Computed values

Cu16Se3S5 [P1]
functional: PET-MAD corrected by r²SCAN, by classical dynamics
Ea for Cu diffusion (perfect lattice, DFT-corrected MLIP-MD): 0.18 eV
logarithm of the copper tracer diffusion coefficient D* (or its upper limit) in the pristine crystal at 600 K: -4.99 log₁₀ of cm²/s
base-10 logarithm of the copper ion conductivity (or its upper limit) in the pristine crystal at 600 K from molecular dynamics using a DFT-corrected interatomic potential: 0.32 S/cm